compound; space group; theory; result
CaPb2As2O6; C2/m, monoclinic; r2SCAN shifted to the HSE06 gap; "index of refraction along b at a wavelength of 589 nm 2.24; index of refraction at 589 nm approximately perpendicular to the bc-plane 2.32; n(589 nm) at 3° from c 2.47"
LaBiS3; P21/c; r2SCAN+rVV10 shifted to the HSE06 gap; "n(589 nm) at 20° from c 3.09; refractive index at 589 nm in a direction 26° from the a axis 3.39; index of refraction along b at a wavelength of 589 nm 3.39"
Ca5Si2N6; C2/m; r2SCAN shifted to the HSE06 gap; "n(589 nm) at 17° from c 2.15; refractive index at 589 nm in a direction 27° from the a axis 2.19; index of refraction along b at a wavelength of 589 nm 2.22"
SrNpZrO6 (strontium neptunium zirconium oxide); P-31c, trigonal; r2SCAN shifted to the HSE06 gap; "refractive index at 589 nm (E ⊥ c) 2.07; refractive index nc at 589 nm 1.86"